Simulation summary

With r²SCAN+rVV10, we obtain for C$_9$H$_{16}$B$_{10}$O (#2) a mean Bader charge (C) of -0.25 e, a mean Bader charge (H) of -0.31 e, a mean Bader charge (B) of 0.86 e and a mean Bader charge (O) of -1.37 e.

Calculations on Zr$_4$Al$_{11}$Ge (#47) with DFT (r2SCAN) yield a mean Bader charge (Zr) of 0.88 e, a mean Bader charge (Al) of -0.19 e and a mean Bader charge (Ge) of -1.42 e.

With DFT (r2SCAN), we obtain for MgPt$_2$In (#123) a mean Bader charge (Mg) of 1.64 e, a mean Bader charge (Pt) of -1.16 e and a mean Bader charge (In) of 0.69 e.

With r²SCAN+rVV10, we obtain for wurtz-stannite AgCd$_2$GaSe$_4$ a mean Bader charge (Ag) of 0.33 e, a mean Bader charge (Cd) of 0.82 e, a mean Bader charge (Ga) of 1.11 e and a mean Bader charge (Se) of -0.77 e.

Calculations on TbAg2O4 (C2/c, #15) with DFT (r2SCAN) yield a mean Bader charge (Ag) of 1.01 e, a mean Bader charge (Tb) of 2.25 e and a mean Bader charge (O) of -1.07 e.

Calculations on Cs$_2$Na$_2$B$_{10}$O$_{17}$ (#15) with DFT (r2SCAN) yield a mean Bader charge (Cs) of 0.90 e, a mean Bader charge (Na) of 0.90 e, a mean Bader charge (B) of 2.43 e and a mean Bader charge (O) of -1.64 e.

With r²SCAN+rVV10, we obtain for Ga$_2$TeSe$_2$ (#9) a mean Bader charge (Ga) of 0.93 e, a mean Bader charge (Te) of -0.41 e and a mean Bader charge (Se) of -0.72 e.

Calculations on C$_{20}$H$_{16}$Br$_2$Fe$_2$ (#14) with r²SCAN+rVV10 yield a mean Bader charge (Fe) of 0.83 e, a mean Bader charge (C) of -0.14 e, a mean Bader charge (H) of 0.09 e and a mean Bader charge (Br) of -0.08 e.

With DFT (r2SCAN), we obtain for LaNiCu2Ga (Imm2) a mean Bader charge (La) of 1.51 e, a mean Bader charge (Ni) of -0.65 e, a mean Bader charge (Cu) of -0.39 e and a mean Bader charge (Ga) of -0.08 e.

With DFT (r2SCAN), we obtain for Mg$_2$Ru$_5$SnSi$_2$ (#127) a mean Bader charge (Mg) of 1.64 e, a mean Bader charge (Ru) of -1.04 e, a mean Bader charge (Sn) of 0.47 e and a mean Bader charge (Si) of 0.72 e.

Calculations on CrP$_5$O$_{15}$ (#11) with r²SCAN+U+rVV10 yield a mean Bader charge (Cr) of 2.18 e, a mean Bader charge (P) of 3.87 e and a mean Bader charge (O) of -1.44 e.

With DFT (r2SCAN), we obtain for Hf$_2$NbFe (#123) a mean Bader charge (Hf) of 0.98 e, a mean Bader charge (Nb) of -0.59 e and a mean Bader charge (Fe) of -1.38 e.

Calculations on rock-salt indium(III) nitride with DFT (r2SCAN) yield a mean Bader charge (In) of 1.66 e and a mean Bader charge (N) of -1.66 e.

Calculations on K$_6$ZnF$_{12}$ (#148) with DFT (r2SCAN) yield a mean Bader charge (K) of 0.90 e, a mean Bader charge (Zn) of 1.71 e and a mean Bader charge (F) of -0.59 e.

Calculations on Cr4AsP3 (Pmm2) with DFT (r2SCAN) yield a mean Bader charge (Cr) of 1.06 e, a mean Bader charge (As) of -0.93 e and a mean Bader charge (P) of -1.10 e.

Calculations on KTlSn$_2$F$_6$ (#15) with DFT (r2SCAN) yield a mean Bader charge (K) of 0.91 e, a mean Bader charge (Tl) of 0.80 e, a mean Bader charge (Sn) of 1.52 e and a mean Bader charge (F) of -0.79 e.

With DFT (r2SCAN), we obtain for Mg3ZnGa12 (P4/mmm) a mean Bader charge (Mg) of 1.58 e, a mean Bader charge (Zn) of 0.12 e and a mean Bader charge (Ga) of -0.40 e.

Calculations on Y$_3$Zr$_3$Rh$_9$Si$_2$ (#189) with DFT (r2SCAN) yield a mean Bader charge (Y) of 1.74 e, a mean Bader charge (Zr) of 1.62 e, a mean Bader charge (Rh) of -1.25 e and a mean Bader charge (Si) of 0.56 e.

Calculations on Hf$_2$Nb$_4$Ga$_3$C$_3$ (#15) with DFT (r2SCAN) yield a mean Bader charge (Hf) of 1.66 e, a mean Bader charge (Nb) of 1.27 e, a mean Bader charge (Ga) of -0.82 e and a mean Bader charge (C) of -1.98 e.

Calculations on Sc$_3$CrAl$_3$Ge$_2$ (#189) with DFT (r2SCAN) yield a mean Bader charge (Sc) of 1.48 e, a mean Bader charge (Cr) of -1.36 e, a mean Bader charge (Al) of 0.57 e and a mean Bader charge (Ge) of -2.40 e.

With DFT (r2SCAN), we obtain for Sr$_2$Zn$_3$Ga (#69) a mean Bader charge (Sr) of 1.36 e, a mean Bader charge (Zn) of -0.60 e and a mean Bader charge (Ga) of -0.91 e.

Calculations on CaPtN (P42/mmc) with DFT (r2SCAN) yield a mean Bader charge (Ca) of 1.49 e, a mean Bader charge (Pt) of -0.17 e and a mean Bader charge (N) of -1.32 e.

Calculations on K$_6$Tl$_2$Sb$_3$ (#15) with r²SCAN+rVV10 yield a mean Bader charge (K) of 0.73 e, a mean Bader charge (Tl) of -0.10 e and a mean Bader charge (Sb) of -1.39 e.

With DFT (r2SCAN), we obtain for Mn$_2$Au$_4$Zn$_3$ (#12) a mean Bader charge (Mn) of 0.93 e, a mean Bader charge (Au) of -0.78 e and a mean Bader charge (Zn) of 0.42 e.